Within PBEsol+DMFT, Nb4W3Mo2 (P-3m1) is found to have an electronic heat capacity coefficient γ of 10.701 mJ/(mol K²).
La4Ti3O12 (R-3) was studied in DFT-r2SCAN, where its isochoric heat capacity (50 K) equals 66 J/(mol K), its isochoric heat capacity (100 K) equals 165 J/(mol K), its isochoric heat capacity (200 K) equals 306 J/(mol K), its isochoric heat capacity (298 K) equals 376 J/(mol K), its isochoric heat capacity (600 K) equals 445 J/(mol K) and its isochoric heat capacity (1000 K) equals 464 J/(mol K).
Within PBEsol+DMFT, WNi4Al (F-43m) is found to have an electronic heat capacity coefficient γ of 22.044 mJ/(mol K²).
TiCr2AlC2 (chromium titanium aluminum carbide) (P6_3/mmc) was studied in DFT-r2SCAN, where its vibrational entropy (50 K) equals 1.8 J/(mol K), its vibrational entropy (100 K) equals 14.4 J/(mol K), its vibrational entropy (200 K) equals 56.4 J/(mol K), its vibrational entropy (298 K) equals 95.4 J/(mol K), its vibrational entropy (600 K) equals 183.6 J/(mol K) and its vibrational entropy (1000 K) equals 256.2 J/(mol K).
Within DFT-r2SCAN, MoMn3B4 (Pm) is found to have an energy above hull of 24 meV/atom, a cohesive energy of 5.47 eV/atom, a states at Fermi level of 0.24 per eV per atom, an unenhanced Sommerfeld coefficient of 4.56 mJ/(mol K²) and a density of 6.97 g/cm³.
LaCoSi (P4/nmm) (double counting: fixed, bands: r2scan, kelvin: 600) was studied in r2SCAN+DMFT at 600 K with a fixed double counting, where its magnetic ions' share of the states at the poorer edge of the gap by DMFT, taken as 0 if there is no gap or a wide band sets it equals 0.00 % and its electronic heat capacity coefficient by DMFT equals 9.6 mJ/(mol K²).
Within DFT-r2SCAN, Sc2RhSi2 (C2/m) is found to have an energy above hull of 18 meV/atom, a cohesive energy of 5.61 eV/atom, a states at Fermi level of 0.50 per eV per atom, an unenhanced Sommerfeld coefficient of 5.90 mJ/(mol K²) and a density of 4.86 g/cm³.
Within r2SCAN+rVV10, CoTe (cobalt(II) telluride) (P4/nmm) is found to have an energy above hull of 149 meV/atom, a cohesive energy of 3.74 eV/atom, a states at Fermi level of 0.68 per eV per atom, an unenhanced Sommerfeld coefficient of 3.22 mJ/(mol K²), a density of 7.04 g/cm³ and a formation energy with spin-orbit coupling of 0.012 eV/atom. In experiments on CoTe (B8, P63/mmc), the density is 8.77 g/cm³. In experiments on CoTe (P63/mmc), the formation enthalpy is -38 kJ/mol (298 K).
Within DFT-r2SCAN, Er6Ni2Ga (Immm) is found to have an energy above hull of 0.0 meV/atom, a states at Fermi level of 0.78 per eV per atom, an unenhanced Sommerfeld coefficient of 16.47 mJ/(mol K²) and a density of 9.39 g/cm³.
Te-Ge-S glass (19 at.% Ge and 7 at.% S, balance Te) was studied in r2SCAN+rVV10 (remark: a learned potential made the glass), where its vibrational entropy at 300 K equals 5.74 k_B per atom and its zero-point energy equals 20.8 meV/atom.
Within DFT-r2SCAN, NbVMo2 (Pmma) is found to have an energy above hull of 27 meV/atom, a cohesive energy of 5.69 eV/atom, a states at Fermi level of 0.62 per eV per atom, an unenhanced Sommerfeld coefficient of 5.84 mJ/(mol K²) and a density of 8.98 g/cm³.
Se-Ge glass (12 at.% Ge, balance Se) was studied in r2SCAN+rVV10 (remark: a learned potential made the glass), where its vibrational entropy at 300 K equals 5.18 k_B per atom and its zero-point energy equals 25.9 meV/atom.